Calculated properties

| compound | symmetry | case | theory | result | measured |
|---|---|---|---|---|---|
| wolframite-type gallium tantalate | - | - | HSE06+BSE | lowest direct exciton binding energy 0.696 eV; spectral position of the lowest-energy bright exciton 4.853 eV; BSE refractive index at 589 nm 2.173 | - |
| CsBH2F2 | Imm2 | - | HSE06+BSE | lowest direct exciton binding energy 2.048 eV; spectral position of the lowest-energy bright exciton 4.705 eV; BSE refractive index at 589 nm 1.505 | - |
| monoclinic CaSi2O5 | No. 15 | in the unit cell of CaGe2O5 | HSE06+BSE | lowest direct exciton binding energy 0.752 eV; BSE refractive index at 589 nm 1.779 | - |
| tetragonal strontium zirconate | - | - | HSE06+BSE | lowest direct exciton binding energy 0.557 eV; BSE refractive index at 589 nm 2.182 | - |
| C2H3CuClN | P21/m | - | HSE06+BSE | lowest direct exciton binding energy 1.636 eV; spectral position of the lowest-energy bright exciton 2.454 eV; photon energy at which the absorption coefficient reaches 10 μm⁻¹ 2.786 eV | - |
| tetragonal magnesium fluoride | - | +1% equibiaxial strain in (110) | G0W0+BSE | lowest direct exciton binding energy 1.651 eV; spectral position of the lowest-energy bright exciton 9.969 eV; BSE refractive index at 589 nm 1.381 | unstrained MgF2 (P42/mnm): refractive index 1.38 (at 500 nm) |
| orthorhombic calcium peroxide (CaO2) | No. 63 | +1.5% equibiaxial strain in (001) | HSE06+BSE | lowest direct exciton binding energy 2.654 eV | - |
| monoclinic BaHfAs2O8 | No. 12 | - | HSE06+BSE | lowest direct exciton binding energy 1.215 eV; spectral position of the lowest-energy bright exciton 4.996 eV; BSE refractive index at 589 nm 1.837 | - |